We ran r²SCAN on intermetallic Sr2Ir2Al in C2/c, No. 15 and found that its ρλ product along the least favorable axis is 37.1 ×10⁻¹⁶ Ω m².
We ran r²SCAN on intermetallic Sc2Bi in P4/nmm, No. 129 and found that its B0 is 68 GPa.
When As2BiGa4P in I-4, No. 82 (-0.8% equibiaxial strain in (110)) is calculated with PBEsol, the cell volume per atom is 23.7 Å3/atom.
When C10H12F6NO2P in P-1, No. 2 is calculated with r2SCAN+rVV10, the E_f is -0.85 eV atom⁻¹.
We ran PBEsol on Al2Bi3GaH3Rb3 in R3, No. 146 (+2% [1-100] uniaxial strain) and found that its lowest zone-centre optic mode frequency (negative when imaginary) is 45.79 cm^-1.
When B8 BaO is calculated with MACE-MPA-0 (machine-learned potential), the cell volume per atom is 21.6 Å3/atom.
We ran r2SCAN+rVV10 on Ca2SiO4(100) (Pnma) on an InGaP2(100) (P-4m2) [zincblende (110)] substrate and found that its W_sep is 0.60 J m⁻², its shortest interatomic distance across the interface is 2.28 angstrom and its interface dipole Δ is -2.09 eV.
When Pd2Cu2AgAu2 in C2/m is calculated with r²SCAN, the color coordinate L* is 81, the colour parameter a* is 2, the CIELAB b* (+ yellow, − blue) is 5 and the C*ab is 6.
We ran TM on AuO5PZr in C2/c, No. 15 (at the lattice parameters of AgZrPO5) and found that its calculated minimum direct band gap is 2.053 eV.
When intermetallic EuIn4 in C2/m, No. 12 is calculated with r²SCAN, the imaginary part of the interband dielectric function at 3 eV is 16 and the imaginary part of the interband dielectric function at 5 eV is 3.5.
We ran r²SCAN on the sodium protactinium neptunium oxide NaPaNp2O8 in C2, No. 5 and found that its calculated bandgap is 1.13 eV.
When intermetallic YNi2Sn in Pmma, No. 51 is calculated with r²SCAN, the Sn 5p PDOS per atom integrated over occupied states is 3.0 and the barycentre of the filled part of the Sn 5p band referenced to the Fermi energy is -3.18 eV.